Simulation summary

* Y3Mg3Rh2Ag [P-62m]: r2SCAN meta-GGA energy above hull 17 meV/atom, cohesive energy 3.99 eV/atom, states at Fermi level 0.65 per eV per atom, unenhanced Sommerfeld coefficient 13.86 mJ/(mol K²), density 5.63 g/cm³
* CaLaGe3 [Cmcm]: r2SCAN meta-GGA energy above hull 46 meV/atom, cohesive energy 4.25 eV/atom, states at Fermi level 0.37 per eV per atom, unenhanced Sommerfeld coefficient 4.35 mJ/(mol K²), density 5.40 g/cm³
* ScHfCo2 [P4/mmm]: r2SCAN meta-GGA energy above hull 0.0 meV/atom, cohesive energy 5.35 eV/atom, states at Fermi level 0.35 per eV per atom, unenhanced Sommerfeld coefficient 3.32 mJ/(mol K²), density 9.02 g/cm³, formation energy with spin-orbit coupling -0.392 eV/atom
* CoRhAs [P4/nmm]: r2SCAN meta-GGA energy above hull 108 meV/atom, cohesive energy 4.60 eV/atom, states at Fermi level 0.56 per eV per atom, unenhanced Sommerfeld coefficient 3.99 mJ/(mol K²), density 10.03 g/cm³
* Cs2HgZn3F12 [C2/m]: r2SCAN meta-GGA energy above hull 5 meV/atom, cohesive energy 3.25 eV/atom, states at Fermi level 0.22 per eV per atom, unenhanced Sommerfeld coefficient 9.2 mJ/(mol K²), density 5.05 g/cm³, formation energy with spin-orbit coupling -2.315 eV/atom
* Pd12Pt3Au [P4/mmm]: r2SCAN meta-GGA energy above hull 7 meV/atom, cohesive energy 4.38 eV/atom, states at Fermi level 1.33 per eV per atom, unenhanced Sommerfeld coefficient 50.2 mJ/(mol K²), density 14.1 g/cm³, formation energy with spin-orbit coupling -0.034 eV/atom
* Ca5Mg2Ni2 [Cmce]: r2SCAN meta-GGA energy above hull 106 meV/atom, cohesive energy 2.57 eV/atom, states at Fermi level 0.56 per eV per atom, unenhanced Sommerfeld coefficient 11.88 mJ/(mol K²), density 2.39 g/cm³
* BaGaSbF [P4/nmm]: r2SCAN+rVV10 energy above hull 59 meV/atom, cohesive energy 4.17 eV/atom, states at Fermi level 0.17 per eV per atom, unenhanced Sommerfeld coefficient 1.56 mJ/(mol K²), density 5.94 g/cm³, formation energy with spin-orbit coupling -1.939 eV/atom
* MgNiN [P4/mmm]: r2SCAN meta-GGA energy above hull 69 meV/atom, cohesive energy 4.16 eV/atom, states at Fermi level 0.08 per eV per atom, unenhanced Sommerfeld coefficient 0.57 mJ/(mol K²), density 4.67 g/cm³
* Sr8CrRh3O16 [I-42m]: r2SCAN meta-GGA energy above hull 5 meV/atom, cohesive energy 5.21 eV/atom, states at Fermi level 0.37 per eV per atom, unenhanced Sommerfeld coefficient 24.4 mJ/(mol K²), density 5.81 g/cm³
* HfBeSi [P6_3/mmc]: r2SCAN meta-GGA energy above hull 0.0 meV/atom, cohesive energy 5.63 eV/atom, states at Fermi level 0.12 per eV per atom, unenhanced Sommerfeld coefficient 0.84 mJ/(mol K²), density 8.52 g/cm³, formation energy with spin-orbit coupling -0.684 eV/atom
* Sc3NiPd2Al3 [P-62m]: r2SCAN meta-GGA energy above hull 0.0 meV/atom, cohesive energy 4.78 eV/atom, states at Fermi level 0.69 per eV per atom, unenhanced Sommerfeld coefficient 14.67 mJ/(mol K²), density 5.32 g/cm³